DFT results

ordered Zn₀.₂₅Hg₀.₇₅S (Amm2) | HISS | cell volume V 401.0 Å³ | number of atoms in the cell 16
Ag₂PbGeTe₄ (Ama2) | r2SCAN meta-GGA | unit cell volume 1015 Å³ | number of formula units Z 4 | volume per atom 31.73 Å³
Ti2SSeTe2 (P3m1) | DFT-LDA | volume of the conventional unit cell 131.4 Å³ | number of formula units Z 1
Ag₂ZnSiSSe₃ (Cc) | r2SCAN meta-GGA | volume of the unit cell (Z = 4) 743.1 Å³
Ne (Im-3m) | HSE06+D3 (remark: doubtful: two programs disagree under rVV10) | volume of the unit cell 36.26 Å³ | number of atoms in the cell 2 | volume per atom 18.13 Å³
TaNbO5 (Pm) | PET-OMAD-S (machine-learned potential) | cell volume V (7 atoms) 96.38 Å³
magnesium silicon arsenide (MgSiAs₂) (Pna2₁) | TPSS | unit cell volume 382.7 Å³ | number of atoms in the cell 16
Ta2Si5C7 (R3m) | PET-OMat-S (machine-learned potential) | unit cell volume (hexagonal axes) 486.1 Å³ | number of atoms in the cell 42 | volume per atom 11.57 Å³
V-W compound V₃W₂ (R3̄m) | DFT-LDA | unit cell volume (hexagonal axes, Z = 3) 204.6 Å³
MnPdF₆ (manganese palladium fluoride) (Fm3̄m) | DFT (PBE) | unit-cell volume (32 atoms) 500.8 Å³ | volume per atom 15.65 Å³
Ti2Ni2GeSi3 (Pm) | PET-OMat-S (machine-learned potential) | unit cell volume 112.6 Å³ | number of formula units Z 1
protactinium tetrachloride (PaCl₄) (I4₁/amd) | DFT (PBEsol) | unit cell volume (Z = 4) 514.3 Å³
L12 scandium trialuminide | revTPSS | unit cell volume (4 atoms) 67.71 Å³
Ta-W compound Ta₅W (Cmmm) | EAM (force field) | volume of the unit cell (Z = 2) 210.9 Å³ | volume per atom 17.58 Å³
LuAu2AgGa2 (P-3m1) | DFT (PBEsol) | volume of the conventional unit cell (Z = 1) 107.5 Å³ | volume per atom 17.92 Å³
ordered Sc₀.₆In₀.₂Ga₀.₂N (I4mm) | DFT (PBEsol) | unit cell volume (20 atoms) 224.5 Å³ | volume per atom 11.23 Å³
Zn3O2Se (P-62m) | r2SCAN+rVV10 | volume of the unit cell (Z = 1) 97.68 Å³ | volume per atom 16.28 Å³
MnNi2Al4 (R-3m) | DFT (PBEsol) | volume of the conventional unit cell (hexagonal axes) 276.2 Å³ | number of formula units Z 3 | volume per atom 13.15 Å³
LaY3In4S12 (Pm) | DFT (PBEsol) | unit cell volume (20 atoms) 434.6 Å³ | volume per atom 21.73 Å³
SnSiSSe₃ (P3m1) | PBE+D3(BJ) | volume of the unit cell 134.3 Å³ | number of formula units Z 1
Pt-Zn compound PtZn₈ (I4/mmm) | HISS | unit cell volume 257.3 Å³ | number of formula units Z 2
Co-Cu-Ni compound CoCu₃Ni₄ (P4/mmm) | EAM (force field) | unit cell volume 90.12 Å³ | number of formula units Z 1
HfCuSn (F-43m) | HISS+SOC | cell volume V 232.7 Å³ | number of formula units Z 4
SrPbTi₂O₆ (strontium lead titanium oxide) (P4/mmm) | DFT (PBE) | conventional cell volume 123.5 Å³ | number of formula units Z 1